crystal & symmetry & theory & highest AO figure of merit for longitudinal acoustic waves [10⁻¹⁵ s³/kg] & maximum n⁷p²/(ρv) for Brillouin scattering [10⁻⁹ m² s/kg] & pressure coefficient of the mean refractive index [10⁻³ per GPa] & max. stress optical coefficient (SOC) [per TPa] \\
\hline
wurtz-stannite CdCu$_2$SiSe$_4$ & - & r2SCAN+rVV10 & 20.42 & 120.6 & -5.62 & 34.8 \\
Hf$_3$GeO$_8$ & I-42m, No. 121 & r2SCAN+rVV10 & 0.66 & 7.9 & -0.14 & 3.69 \\
monoclinic NbLaO$_4$ & - & r2SCAN+rVV10 & 6.20 & 241 & 6.49 & 10.33 \\